DFT (r2SCAN) run on CaAlGeO4F in C2/c finished: Debye temperature from elastic constants = 586.9 K
DFT (r2SCAN) run on cubic ScIr2Al intermetallic in Fm-3m, cubic finished: crystallographic density D_x = 12.72 g/cc, cohesive energy per atom = 6.56 eV atom⁻¹, Fermi-level density of states = 0.055 per eV per atom